Simulation summary

Hf1 N4 Zn4 (P2/c) / r2SCAN meta-GGA / cell volume per atom: 12 A^3/atom
Au1 Mg2 Zr1 (P-3) / r2SCAN meta-GGA / heat of formation: -0.4 eV/atom
V2Pd (P4/nmm), at 6 GPa / HSE06 hybrid DFT (remark: doubtful: the k-mesh, or the interpolation on it, may be too coarse) / lowest q = 0 optical phonon frequency ν_opt (minus sign if imaginary): 82.49 cm⁻¹
Al1 Ga2 Mn1 S6 (C2/c), 600 K / r2SCAN meta-GGA / single-grain lattice thermal conductivity κl (a axis, 100 nm grain): 1.4 W/(m·K) / κL along b in a single 100 nm grain: 1.5 W/(m·K) / phonon thermal conductivity in the c direction inside one 100 nm grain: 1.8 W/(m·K)
Ca1 Cd4 Mg1 (C2/m) / r2SCAN meta-GGA / unscreened Drude ħω_p: 6.32 eV / minimum Drude plasma frequency over polarization directions: 6.19 eV / first (lowest) plasmon energy: 8.55 eV / −Re(ε)/Im(ε) at a wavelength of 633 nm: 0.95 / αs (opaque sample): 23 % / luminous transmittance of a 10 nm thick film: 24 %
Cr2Si5O12 (P1) / r²SCAN+U / cell volume per atom: 14 A^3/atom
NaPaBr4 (C2/m) / r²SCAN+rVV10 shifted to the HSE06 gap / refractive index nb at 589 nm: 1.44 / RI at 589 nm (vibration direction 52° from a): 1.95 / n(589 nm) at 25° from c: 1.99
In3BiSe (P21/m) / r²SCAN+rVV10 / heat of formation: -0.2 eV/atom
Cu1 Mn2 O6 (Pnnm), double counting: following, bands: r2scan, kelvin: 600 / r²SCAN+DMFT at 600 K / magnetic-ion PDOS normalized to the total DOS at the poorer DMFT gap edge (0 when the gap is absent or determined by a wide band): 0.00 %
Er2Ge2O7 (P41212), Sb on Ge's site / HSE06 hybrid DFT (remark: 4f levels left out) / (+/-) level relative to the valence band maximum: 3.79 eV / (+/-) level's depth below the conduction band minimum: 1.98 eV
Au1 Ge2 Pd1 Sr1 (I-4m2) / r2SCAN meta-GGA / worst-axis ρ0λ: 14.4 ×10⁻¹⁶ Ω m²
Ba2 Ce1 Pa1 Sb4 (P2/m) / HSE06 hybrid DFT / calculated bandgap: 0.3 eV